Computed values

When B1 Ga1 P2 (#160) is calculated with r2SCAN meta-GGA, the cell volume V (hexagonal axes) is 189.7 Å³, the number of atoms in the cell is 12 and the volume per atom is 15.81 Å³.
We ran r2SCAN meta-GGA on CsBeVS3 (C2/m) and found that its unit cell volume (Z = 4) is 520.8 Å³ and its volume per atom is 21.70 Å³.
We ran GGA-PBE on chalcopyrite MgSiP2 (I-42d) and found that its cell volume V (16 atoms) is 339.5 Å³.
We ran RPBE on C15 ScIr2 (#227) and found that its unit cell volume is 412.3 Å³ and its number of atoms in the cell is 24.
When Al4 Pd5 Y1 (#123) is calculated with HISS, the cell volume V (Z = 1) is 154.2 Å³ and the volume per atom is 15.42 Å³.
When Sr2PbSnO6 (Fm-3m) is calculated with r2SCAN meta-GGA, the unit cell volume is 571.8 Å³ and the number of atoms in the cell is 40.
When BaGe2O5 (Cmce) is calculated with r2SCAN meta-GGA, the volume of the conventional unit cell is 786.6 Å³ and the number of atoms in the cell is 64.
We ran r2SCAN meta-GGA on Cu2 In1 S4 Si1 (#121) and found that its cell volume V (16 atoms) is 316.3 Å³.
When As2 Se6 Sn3 (#162) is calculated with MACE-MPA-0 (machine-learned potential), the volume of the conventional unit cell is 302.4 Å³ and the number of formula units Z is 1.
When galena (PbS) is calculated with GGA-PBEsol, the unit cell volume is 205.6 Å³, the number of atoms in the cell is 8 and the volume per atom is 25.70 Å³.
We ran r2SCAN+D3(BJ)-ATM on Cu1 O1 S1 Sc1 (#129) and found that its cell volume is 107.2 Å³ and its number of formula units Z is 2.
When Mg1 S6 Zn5 (#156) is calculated with GGA-PBEsol, the unit-cell volume (12 atoms) is 236.9 Å³ and the volume per atom is 19.74 Å³.
When Cs2LiBiBr6 (Fm-3m) is calculated with GGA-PBEsol, the unit cell volume is 1355 Å³ and the number of atoms in the cell is 40.
When Ag2 Ca1 In1 (#225) is calculated with GGA-PBEsol, the unit cell volume is 332.5 Å³, the number of formula units Z is 4 and the volume per atom is 20.78 Å³.
When F12 K2 Ni3 (#166) is calculated with r2SCAN+U, the unit-cell volume (hexagonal axes, 51 atoms) is 699.2 Å³.
When anti-rutile Ti2N is calculated with DFT-LDA, the unit cell volume (Z = 2) is 70.52 Å³.
When Mo1 Se8 V2 W1 (#8) is calculated with r2SCAN+D3(BJ), the cell volume V is 480.6 Å³, the number of atoms in the cell is 24 and the volume per atom is 20.03 Å³.
When Nb1 Sb1 Zr1 (#139) is calculated with r2SCAN+SOC, the volume of the conventional unit cell (Z = 4) is 254.4 Å³.
We ran GGA-PBEsol on Ca1 Pt2 Sc1 Ti1 (#119) and found that its unit cell volume (Z = 2) is 207.4 Å³ and its volume per atom is 20.74 Å³.
When ScZr2Cu (Immm) is calculated with r2SCAN meta-GGA, the unit cell volume (8 atoms) is 164.1 Å³.
We ran r2SCAN meta-GGA on Ag1 Ge2 Hf1 (#129) and found that its unit cell volume (8 atoms) is 141.9 Å³.
When Ag1 Br6 Cs1 Pt1 (#149) is calculated with r2SCAN+rVV10, the volume of the conventional unit cell (9 atoms) is 330.1 Å³.
When Hg4 Mg2 Pb1 Te7 (#160) is calculated with PET-OMat-S (machine-learned potential), the volume of the conventional unit cell (hexagonal axes, Z = 3) is 1584 Å³ and the volume per atom is 37.73 Å³.
We ran r2SCAN meta-GGA on N2 Ta1 Ti3 (#63) and found that its volume of the unit cell (Z = 4) is 301.7 Å³.
When As4 In7 Sb3 (#160) is calculated with GGA-PBEsol, the cell volume (hexagonal axes) is 1298 Å³ and the number of formula units Z is 3.
When CuPtSn8 (C222) is calculated with PET-MAD-S 1.6 (machine-learned potential), the volume of the unit cell (Z = 2) is 481.8 Å³ and the volume per atom is 24.09 Å³.
We ran rVV10 on Nb1 Pd1 Ta1 Te6 (#8) and found that its cell volume (Z = 2) is 510.5 Å³ and its volume per atom is 28.36 Å³.
We ran PET-OMAD-S (machine-learned potential) on La5Sb3 (P63/mcm) and found that its cell volume (Z = 2) is 508.7 Å³ and its volume per atom is 31.79 Å³.
We ran SCAN on BaSrTi2O6 (Pmm2) and found that its unit-cell volume is 124.2 Å³, its number of atoms in the cell is 10 and its volume per atom is 12.42 Å³.
When Bi1 H2 Nb1 O6 (#148) is calculated with GGA-PBEsol, the volume of the conventional unit cell (hexagonal axes) is 284.9 Å³ and the number of formula units Z is 3.
We ran r2SCAN+U on CuZnV2O6 (C2/c) and found that its cell volume (80 atoms) is 969.6 Å³ and its volume per atom is 12.12 Å³.
We ran PBE+U on Na1 Ni1 O8 W2 (#164) and found that its cell volume (12 atoms) is 187.8 Å³.